First-principles data

F6 Rb2 Th1 [No. 189], yttrium-for-thorium substitution by DD-RSH-CAM (remark: further charges may be stable) → trap level E_t − E_v (-/0) 4.26 eV, trap depth E_c − E_t (-/0) 8.40 eV
Cd1 Se1 Te4 Zn4 [No. 44] by HSE06 → computed lowest direct bandgap 2.03 eV, computed E_g^SOC 1.77 eV, computed smallest direct gap including spin–orbit coupling (SOC) 1.77 eV
C2 Fr1 O6 Y1 [No. 15] by r2SCAN → ΔE(VB1–VB2) 0.19 eV
Na3ScU2S6 [C2/m] by HSE06 → computed VBM–CBM gap 0.57 eV
Ce1 I2 O2 Pm1 [No. 99] by r²SCAN+rVV10 (remark: 4f levels left out) → E above hull 2 meV/atom, crystallographic density D_x 6.24 g/cm3, net magnetic moment excluding Pm 4f moments 1 μB per formula unit
Hg1 O6 Rb2 Se2 [No. 166] by HSE06 → computed VBM–CBM gap 3.69 eV
Ba1 Ca2 N4 W1 [No. 31] by r2SCAN → position of the strongest Raman peak 431 cm^-1, percent area of the most intense Raman band 12, scattering efficiency of the strongest Raman line 110 ×10⁻⁹ per cm per sr, Raman scattering efficiency dS/dΩ summed over all modes 930 ×10⁻⁹ per cm per sr, directionally averaged high-frequency permittivity 4.83
C2 Na1 O6 Rb3 [No. 164] by r2SCAN → average Rb Bader charge 0.87 e, average Na Bader charge 0.91 e, average C Bader charge 2.30 e, average O Bader charge -1.35 e
C6H10CdCl4N2 [No. 14] by r²SCAN+rVV10 (remark: without LO-TO splitting) → top zone-centre optical mode 3203 cm^-1
Rh3 W1 [No. 194] by SOGGA → minimum optical phonon frequency ω_min at the Γ point (imaginary modes negative) 114.2 cm^-1
Gd1 Hg5 [No. 189], (0001) slab by r2SCAN → work function φ 3.92 eV
C10H14MnN4O8 [No. 2] by r²SCAN+rVV10 → 300 K effective density of valence-band states N_V 8.4e+20 per cm³, valence-band separation E_v1 − E_v2 within the VBM spin channel 0.15 eV, magnitude of the VBM offset between spin channels 2.55 eV
Cl8 Pa1 Pb1 Tl2 [No. 47] by r²SCAN+rVV10 shifted to the HSE06 gap → optical absorption edge at 1 μm⁻¹ (direct transitions only) 4.23 eV, computed onset energy in excess of the band gap E_g 1.15 eV, optical absorption edge at 10 μm⁻¹ (direct transitions only) 5.32 eV, direct-transition absorption coefficient α(589 nm) 0.00 per μm, photovoltaic efficiency limit of a 0.5 μm film from direct optical transitions 0.4 %
In1 Sb3 Se6 [No. 11] by r²SCAN+rVV10 → B_0 27 GPa
Co1 Mn1 [No. 221] by PBEsol+DMFT → largest lasting magnetic moment of any d shell in the paramagnetic regime 3.241 μ_B, highest instantaneous on-site magnetic moment of the d electrons 3.472 μ_B
Cu4 Ge3 Mg1 Sr2 [No. 115] by r2SCAN → bare plasma frequency ω_pl 4.51 eV, RMS Fermi velocity 5.90 ×10⁵ m/s, figure of merit ρ_0λ 15.9 ×10⁻¹⁶ Ω m², min. plasma freq. 4.10 eV, largest principal plasma frequency 4.70 eV, resistivity–mean free path product along the best axis 14.7 ×10⁻¹⁶ Ω m²
Cu1 Ni1 Te1 [No. 216], -3% biaxial strain in the (001) plane by PBEsol (remark: without LO-TO splitting) → top zone-centre optical mode 237 cm^-1
Cs4 H10 Mg3 [No. 64], at 300 K by r2SCAN → heat-carrier mean free path (median) 42 nm, median v_g (heat carriers) 1.8 km s⁻¹, median relaxation time of heat-carrying phonons 27 ps
Al2 Ni1 Pd3 Zr2 [No. 156] by r2SCAN → interband part of Im ε(ω) at a photon energy of 0.5 eV 38, interband part of Im ε(ω) at a photon energy of 0.75 eV 28, interband part of Im ε(ω) at a photon energy of 1 eV 24, interband part of Im ε(ω) at a photon energy of 1.25 eV 15, interband part of Im ε(ω) at a photon energy of 1.5 eV 12, interband part of Im ε(ω) at a photon energy of 2 eV 13
P4 Sr3 [No. 43] by r²SCAN+rVV10 shifted to the HSE06 gap → refractive index in the long-wavelength limit 2.92, optical dielectric constant 8.52, index of refraction at 589 nm 3.50, birefringence Δn at long wavelengths 0.400, birefringence at 589 nm 0.676, optical absorption edge at 1 μm⁻¹ (direct transitions only) 1.75 eV
C9H6N2OS2 [No. 2] by r²SCAN+rVV10 → m_e* (DOS) 4.0 m0, effective density of states at the conduction band edge at 300 K 2e+20 per cm³, splitting between the lowest and second-lowest conduction bands 0.16 eV, effective mass (holes) 7.5 m0, valence-band density-of-states effective mass 6.8 m0, 300 K effective density of valence-band states N_V 4.5e+20 per cm³
FeRh6Zn [P4/mmm] by r2SCAN → N_3d(E_F) of Fe in states/(eV·Fe atom) 0.47, N_4d(E_F) of Rh in states/(eV·Rh atom) 1.02, N_3d(E_F) of Zn in states/(eV·Zn atom) 0.024
Ag1 Ca2 In1 [No. 51], (100) slab, 10.5 Å film by MS1 → work function φ 3.07 eV
Nb4 Ta1 Zn1 [No. 123] by r2SCAN → total DOS at the Fermi energy calculated with SOC 0.94 per eV per atom, cohesive energy with SOC 5.76 eV atom⁻¹